First-principles data

r²SCAN+rVV10 gives Nb3Te6Ti (P6322) a unit cell volume (Z = 2) of 503.2 Å³ and a volume per atom of 25.16 Å³.

GGA-PBEsol gives LiPb2Sn (Fm-3m) a unit cell volume of 419.1 Å³ and a number of formula units Z of 4.

HSE gives Pt2ScZn (Fm-3m) a conventional cell volume of 255.9 Å³ and a number of formula units Z of 4.

MACE-MPA-0 (machine-learned potential) predicts that EuRhAl4Ge2 (P4/mmm) has a cell volume (8 atoms) of 151.1 Å³.

GGA-PBEsol gives Nb10Si7 (P-31m) a unit cell volume of 266.9 Å³, a number of formula units Z of 1 and a volume per atom of 15.70 Å³.

GGA-PBEsol predicts that BeAg2SnTe4 (I-42m) has a volume of the conventional unit cell (Z = 2) of 469.9 Å³.

PET-OMat-S (machine-learned potential) gives CGeSi8Sn2 (Cm) a unit cell volume of 503.6 Å³ and a number of atoms in the cell of 24.

GGA-PBEsol predicts that Ti2CdPb (Pmmm) has a conventional cell volume of 75.77 Å³ and a number of formula units Z of 1.

r²SCAN+D3(BJ)-ATM predicts that ferroelectric lithium metatantalate (R3c) has a unit cell volume (hexagonal axes, 30 atoms) of 312.8 Å³.

GGA-PBEsol predicts that tetragonal WO3 (P4/ncc) (remark: doubtful: the cell's symmetry or starting geometry may have kept it from a lower structure) has a cell volume of 222.9 Å³ and a number of formula units Z of 4.

MACE-MPA-0 (machine-learned potential) gives Fe3Ni2Pt5 (P2/m) a unit cell volume (Z = 1) of 138.2 Å³.

GGA-PBE predicts that cobalt triantimonide skutterudite has a unit cell volume (Z = 8) of 758.4 Å³.

HSE predicts that layered LiMoO2 (R-3m) has a unit-cell volume (hexagonal axes, Z = 3) of 105.3 Å³.

SevenNet-l3i5+D3(BJ) (machine-learned potential) gives C8H18N2S4 (C2/m) (remark: doubtful: it relaxed to a cell whose proportions differ from the given one's by over 8%) a unit-cell volume (Z = 2) of 637.8 Å³ and a volume per atom of 9.965 Å³.

GGA-PBEsol predicts that Zn5SSe2Te2 (I-4m2) has a cell volume of 475.7 Å³, a number of atoms in the cell of 20 and a volume per atom of 23.78 Å³.

GGA-PBEsol gives As3Ga3In2P2 (Imm2) a unit-cell volume of 473.7 Å³ and a number of atoms in the cell of 20.

r²SCAN gives EuF6LaRb (P-6) a volume of the conventional unit cell (Z = 1) of 141.9 Å³ and a volume per atom of 15.77 Å³.

AM05 gives spinel zinc thiochromite a unit cell volume of 958.7 Å³ and a number of atoms in the cell of 56.

GGA-PBEsol gives Au7Co (Fm-3m) (remark: not the ground state) a conventional cell volume (32 atoms) of 525.0 Å³.

rVV10 predicts that Hf3N2 (C2/m) has a cell volume V of 142.6 Å³ and a number of formula units Z of 2.

HSEsol predicts that CuScY (I4mm) has a unit cell volume of 132.6 Å³ and a number of formula units Z of 2.

GGA-PBEsol predicts that MgSe2Zr (P63/mmc) has a volume of the unit cell (Z = 2) of 158.4 Å³.

WC gives AgBrI2Sr (C2) a volume of the unit cell (Z = 4) of 693.3 Å³.

r²SCAN predicts that H3LiPt (Cmcm) has a volume of the unit cell (20 atoms) of 187.2 Å³.